DFT results

compound & symmetry & system & method & theoretical band gap [eV] \\
\hline
La2Ga3 & Cmce & - & r2SCAN meta-GGA & 0.00 \\
W$_4$V$_5$Nb (110) surface & P4/mmm & 8.6 Å film & HSE06 hybrid DFT & 0.00 \\
VAcCsS$_4$ & P2$_1$/m & - & HSE06 hybrid DFT & 1.90 \\
CoRuMoNb & F$\bar{4}$3m & -2.4% uniaxial strain along [111] & r2SCAN meta-GGA & 0.00 \\
LaW2AsO9 & C2/c & - & HSE06 hybrid DFT & 5.09 \\
IrLaCaGe$_2$ & C2/m & - & HSE06 hybrid DFT & 0.00 \\
Ge2Sn3 & R3m & - & HSEsol & 0.00 \\
C$_{12}$Cl$_8$N$_4$S$_2$ & C2/m & - & HISS & 1.54 \\
MnCd$_4$S$_4$Se (100) surface & I$\bar{4}$ & 4.6 Å film & HSE06 hybrid DFT & 2.13 \\
AcCrO3 & Pm-3m & - & HSE06 hybrid DFT & 4.36 \\
AuRhBa$_4$ & P4/mmm & - & r2SCAN meta-GGA & 0.00 \\
NpPtCaO$_6$ & P$\bar{3}$1c & - & HSE06 hybrid DFT & 2.99 \\